DFT results

| Formula | Space group | Case | Method | Remark | Magnetic moment per atom [Bohr magnetons per atom] |
|---|---|---|---|---|---|
| Ca₂PuZrN₄ | P2/m | - | DFT-r2SCAN | - | 0.00 |
| Cu2As2O7 | C2/c | - | DFT-r2SCAN | - | 0.00 |
| Ag₃CuF₈ | C222 | - | DFT-r2SCAN | - | 0.00 |
| CoCu₆ | R3̄m | (0001) face, 14.4 Å slab | DFT-r2SCAN | - | 0.25 |
| NaHoCl4 | P-1 | - | r²SCAN+rVV10 | 4f moments left out | 0.00 |
| SbI2F | P-1 | - | r²SCAN+rVV10 | - | 0.00 |
| KNiCl₃ | C2/m | - | DFT (LDA) | - | 0.40 |
| CuFeNbO₆ | P1̄ | - | r²SCAN+U | - | 0.00 |
| C14H18Cl4MoN2 | C2/m | - | r²SCAN+rVV10 | - | 0.05 |
| InTaF3 | P1 | - | DFT-r2SCAN | - | 0.00 |
| NiGaF₅ | C2/c | - | r²SCAN+U | - | 0.00 |
| Rb₃CrTe₄ | I4̄3m | - | HSE12s | - | 0.12 |
| TiCoCuZn | F-43m | - | DFT-r2SCAN | - | 0.39 |
| YFe₆Co₆ | Immm | - | DFT-r2SCAN | - | 2.04 |
| Y₈Co₄PdSi₄I₇ | R3m | - | r²SCANh | the magnetic order is undecided | 0.04 |
| CaMn(SeO₄)₂ | I4̄m2 | - | r²SCAN+U | - | 0.00 |
| Mo₂Co₅Ni | Amm2 | - | DFT-r2SCAN | - | 0.43 |
| CdBeO₂ | P4₁2₁2 | - | DFT-r2SCAN | - | 0.00 |
| BaLaMgTaO₆ | R3 | - | DFT-HSE06 | - | 0.00 |
| SrRuTeO₆ | P312 | -2.4% [0001] uniaxial strain, lateral dimensions fixed | DFT-r2SCAN | - | 0.22 |
| Na4Cr3NpS8 | R-3m | - | DFT-r2SCAN | - | 0.00 |
| Ca₃NbO₆ | Cmc2₁ | - | DFT-r2SCAN | - | 0.00 |
| MgPNS₂ | Pna2₁ | - | r²SCAN+rVV10 | - | 0.00 |
| BaGaAlO4 | P63 | - | DFT-r2SCAN | - | 0.00 |